Compound & Space group & Method & Result \\
\hline
Pb2ZnSSe2 & Imm2 & PET-MAD-S 1.6 (machine-learned potential) & cell volume V 298.0 Å³; number of formula units Z 2 \\
TaW6 & C2/m & SevenNet-0 (machine-learned potential) & conventional cell volume (Z = 2) 230.2 Å³ \\
CdHgZnSe3 & Cm & PET-OMAD-S (machine-learned potential) & unit-cell volume (Z = 2) 314.9 Å³ \\
K3CeCr2O8 & Cm & r²SCAN+U & volume of the unit cell (Z = 2) 460.6 Å³; volume per atom 16.45 Å³ \\
cubic perovskite SrSnO3 & - & optB88-vdW & unit cell volume (Z = 1) 69.71 Å³ \\
PdAg & Pm-3m & r2SCAN meta-GGA & unit cell volume (2 atoms) 32.39 Å³ \\
Ti2Co2Ni2GaAl & P-4m2 & SevenNet-0 (machine-learned potential) & unit cell volume 100.5 Å³; number of atoms in the cell 8 \\
Co3Cu4 & I4/mmm & r2SCAN meta-GGA & unit cell volume (14 atoms) 156.8 Å³; volume per atom 11.20 Å³ \\